Calculations on hcp vanadium with PBEsol yield a unit cell volume of 26.64 Å³, a number of atoms in the cell of 2 and a volume per atom of 13.32 Å³. Calculations on CaAuGa in C2/m with PET-MAD-S 1.6 (machine-learned potential) yield a conventional cell volume (12 atoms) of 257.4 Å³. Calculations on Ca2IrO4 in Cmmm with r²SCAN yield a unit-cell volume (14 atoms) of 199.8 Å³ and a volume per atom of 14.27 Å³. Calculations on CdZnTe2 in R3m with PBEsol+D3 yield a unit-cell volume (hexagonal axes) of 367.8 Å³, a number of formula units Z of 3 and a volume per atom of 30.65 Å³. Calculations on YFe3CoB in P6/mmm with r²SCAN yield a cell volume of 157.9 Å³ and a number of formula units Z of 2. Calculations on B2CV6 in R-3 with r²SCAN yield a unit cell volume (hexagonal axes) of 301.4 Å³, a number of formula units Z of 3 and a volume per atom of 11.16 Å³. Calculations on Ti2MnCo in P4/mmm with PBEsol yield a cell volume V of 50.26 Å³ and a number of atoms in the cell of 4. Calculations on In2GaYN4 in Amm2 with r²SCAN yield a volume of the unit cell (Z = 2) of 243.1 Å³.